Calculated properties

r2SCAN+rVV10 predicts that NiZr2Te4 (Cm) has an electric field gradient V_zz at Ni of -0.80 ×10²¹ V/m², a nickel electric field gradient (EFG) asymmetry parameter of 0.62, an abs(C_Q) for Ni of 3.13 MHz and a frequency of the uppermost Ni NQR line of 1.66 MHz.
r2SCAN meta-GGA predicts that V3Bi2S6 (P6_3/mcm) has an electric field gradient V_zz at Bi of 81.9 ×10²¹ V/m², a bismuth electric field gradient (EFG) asymmetry parameter of 0.01, an abs(C_Q) for Bi of 836 MHz, a frequency of the uppermost Bi NQR line of 139 MHz, an electric field gradient V_zz at V of -4.54 ×10²¹ V/m² and a vanadium electric field gradient (EFG) asymmetry parameter of 0.59.
r2SCAN meta-GGA gives CuNiAs (P4/nmm) an electric field gradient V_zz at Ni of 1.65 ×10²¹ V/m², a nickel electric field gradient (EFG) asymmetry parameter of 0.00, an abs(C_Q) for Ni of 6.46 MHz, a frequency of the uppermost Ni NQR line of 3.23 MHz, an electric field gradient V_zz at Cu of -2.89 ×10²¹ V/m² and a copper electric field gradient (EFG) asymmetry parameter of 0.00.
r2SCAN+U predicts that FeLaTeO6 (P-31c) has an electric field gradient V_zz at La of -8.75 ×10²¹ V/m², a lanthanum electric field gradient (EFG) asymmetry parameter of 0.00, an abs(C_Q) for La of 43.6 MHz, a frequency of the uppermost La NQR line of 9.33 MHz, an electric field gradient V_zz at Fe of 2.25 ×10²¹ V/m² and an iron electric field gradient (EFG) asymmetry parameter of 0.01.
r2SCAN meta-GGA gives ZrTiPd (I4mm) an electric field gradient V_zz at Zr of 0.35 ×10²¹ V/m², a zirconium electric field gradient (EFG) asymmetry parameter of 0.00, an abs(C_Q) for Zr of 1.48 MHz, a frequency of the uppermost Zr NQR line of 0.444 MHz, an electric field gradient V_zz at Ti of 1.49 ×10²¹ V/m² and a titanium electric field gradient (EFG) asymmetry parameter of 0.00.
r2SCAN+rVV10 predicts that RaAsF (Cmcm) has an electric field gradient V_zz at F of 0.23 ×10²¹ V/m² and a fluorine electric field gradient (EFG) asymmetry parameter of 1.
r2SCAN meta-GGA gives ZnPd3Ti (C2/c) an electric field gradient V_zz at Ti of 1.20 ×10²¹ V/m², a titanium electric field gradient (EFG) asymmetry parameter of 0.97, an abs(C_Q) for Ti of 7.15 MHz, a frequency of the uppermost Ti NQR line of 1.38 MHz, an electric field gradient V_zz at Zn of -2.32 ×10²¹ V/m² and a zinc electric field gradient (EFG) asymmetry parameter of 0.63.
r2SCAN meta-GGA predicts that PtNi3N (Pm-3m) has an electric field gradient V_zz at Ni of 2.24 ×10²¹ V/m², a nickel electric field gradient (EFG) asymmetry parameter of 0.00, an abs(C_Q) for Ni of 8.76 MHz, a frequency of the uppermost Ni NQR line of 4.38 MHz, an electric field gradient V_zz at Pt of 0.00 ×10²¹ V/m² and an electric field gradient V_zz at N of 0.00 ×10²¹ V/m².